Task: estimate the CHGNet 0.3.0 (machine-learned potential) result for monoclinic Ca2InVO6 (P21/c).
Answer: cell volume (Z = 2) 246.2 Å³

Q: What does r2SCAN give for orthorhombic Ti2AuB2 (Cmmm)?
A: The cell volume (10 atoms) is 117.5 Å³ and the volume per atom is 11.75 Å³.

Q: What does PBEsol give for trigonal SrMg2N2 (P-3m1)?
A: The cell volume (5 atoms) is 71.27 Å³.

Task: estimate the r2SCAN result for trigonal magnesium bismuthate (P321).
Answer: cell volume (Z = 3) 345.1 Å³ and volume per atom 12.78 Å³

Q: What does PBEsol give for orthorhombic Al3P2N (Cmc21)?
A: The cell volume is 391.8 Å³ and the number of atoms in the cell is 24.

Q: What does r2SCAN give for Sr2ClF3 (P-3m1)?
A: The cell volume is 104.8 Å³, the number of formula units Z is 1 and the volume per atom is 17.46 Å³.

Q: What does r2SCAN give for tetragonal YPdCuGe2 (I-4m2)?
A: The cell volume (10 atoms) is 174.6 Å³.

Task: estimate the HSE06+D3 result for cubic Be4PoTe3 (P-43m).
Answer: cell volume 174.3 Å³ and number of formula units Z 1